Compound & Space group & System & Theory & Remark & Result & measured \\
\hline
Ca2V(PO4)(P2O7) & No. 14 & - & r²SCAN+U & - & Curie temperature 1.1 K; mean field temperature 1.9 K; Curie Weiss temperature 1.9 K; magnon bandwidth 0.97 meV; spin wave stiffness 1.8 meV Å²; exchange stiffness 0.01 pJ/m & - \\
Ag2HgGeS4 & No. 7 & - & r²SCAN + spin-orbit coupling & The undoped crystal's own electrons and holes change the coefficient by 10 μV/K or more up to 10¹⁹ per cm³ at 900 K, and the second set's often at heavier doping and lower temperature too. Those values hang on the gap, and on giving electrons and holes the same relaxation time. r2SCAN usually makes a gap too narrow. HSE06 gives these bands a gap of 1.54 eV & undoped conductivity over relaxation time (600 K) 0.0013 ×10¹⁸ per Ω m s; undoped conductivity over relaxation time (900 K) 0.040 ×10¹⁸ per Ω m s & - \\
yttrium scandium aluminum nitride YSc4AlN6 & No. 8 & neutral V_Sc (site 4 of 4), 24-site supercell, all Δμ = 0 relative to the elemental phases & SevenNet-0 (machine-learned potential) & - & defect formation energy 8.83 eV & - \\
Li2VO2(PO4) & No. 33 & - & r2SCAN meta-GGA & without LO-TO splitting & top optical phonon 1124 cm-1 & - \\
Mg2SiSe4 & P-3m1 & - & HSE06 hybrid DFT & - & onset of strong absorption (10 per μm) 4.160 eV; reflectance at 589 nm 18.26 %; refractive index at 589 nm 2.493; extinction coefficient at 589 nm 0.001; refractive index at 193 nm 2.651; extinction coefficient at 193 nm 1.538 & - \\
(01-12)-oriented α-Ga2O3 surface & No. 167 & O-terminated, with Ga beneath, from the bulk band edges & r2SCAN meta-GGA & - & surface ionization energy 7.26 eV & - \\
Ca2Co2O5 & Pbcm & - & r²SCAN+U & - & resistivity times mean free path along worst axis 93.2 ×10⁻¹⁶ Ω m²; spin polarisation of current -100 % & - \\
intermetallic SrCuGa3 & No. 63 & - & r2SCAN meta-GGA & - & states at the Fermi level 0.34 per eV per atom & - \\
aluminum selenide AlSe & No. 12 & calculated at 300 K & r²SCAN+rVV10 & - & cubic forces at classical thermal displacements percent of harmonic 17; four phonon percent of heat carrying phonons scattering 7; tunnelling percent of conductivity 1 & - \\
NaLuAs2O6 & No. 146 & - & r²SCAN+D3(BJ)-ATM & - & lowest optical phonon at the zone centre (negative if imaginary) -99.25 cm⁻¹; mean electronic relative permittivity 4.735; long-wavelength refractive index (mean over directions) 2.176 & - \\
silver subfluoride (Ag2F) & - & - & r2SCAN meta-GGA & - & shear modulus 21.9 GPa; Young's modulus 61.1 GPa; Poisson ratio 0.39; density 8.77 g/cm³; hydrostatic bulk modulus 90.2 GPa; universal anisotropy index 1.9 & density = 8.64 g/cm³ \\
δ-AuSn & - & Au_i diffusion, path: the easiest & r²SCAN on a learned potential's paths & - & migration barrier 0.40 eV & - \\
(111)-oriented intermetallic La3Rh4Sn13 surface & No. 223 & terminated by 3 Sn, with 3 Sn beneath and, on the other side, terminated by 3 Sn, with Sn and 3 Sn beneath & r2SCAN meta-GGA & - & mean surface energy 0.97 J/m²; mean tensile surface stress averaged over directions 1.0 N/m & - \\
intermetallic LiScSn & No. 216 & temperature: 300, mass of: Sn, mass: 72.6 & Boltzmann equation in PET-MAD, on a structure that the potential relaxed and DFT didn't, with Sn's mass set to 72.6 & - & share of the lattice thermal conductivity that is tunnelling between modes at 300 K by the Boltzmann equation in a learned potential, with one element's mass changed 0.29 %; share of the heat-carrying phonons' scattering that is by four-phonon collisions at 300 K by the Boltzmann equation in a learned potential, with one element's mass changed 17.5 %; free path beyond which half of the heat is carried at 300 K by the Boltzmann equation in a learned potential, with one element's mass changed 469.3 nm; lattice thermal conductivity along a at 300 K by the Boltzmann equation in a learned potential, with one element's mass changed 19.13 W/(m K); lattice thermal conductivity along b at 300 K by the Boltzmann equation in a learned potential, with one element's mass changed 19.13 W/(m K); lattice thermal conductivity along c at 300 K by the Boltzmann equation in a learned potential, with one element's mass changed 19.13 W/(m K) & - \\
orthorhombic Ni3(AsO4)2 & - & calculated at 600 K & r²SCAN+U & - & lattice thermal conductivity 7.0 W/(m K); isotopically pure lattice thermal conductivity 7.0 W/(m K); lattice thermal conductivity in 100 nm grains 4.9 W/(m K); lattice thermal diffusivity 2.0 mm²/s; isochoric heat capacity 3.59 MJ/(m³ K); heat capacity weighted anharmonic linewidth percent of frequency 3.0 & - \\
rubidium chromium sulfide RbCr3S5 & No. 12 & - & r2SCAN meta-GGA & - & elastic constant (C44) 49.6 GPa; elastic constant (C55) 39.1 GPa; elastic constant (C66) 33.5 GPa; elastic constant (C15) 0.0 GPa; elastic constant (C25) 3.6 GPa; elastic constant (C35) 0.1 GPa & - \\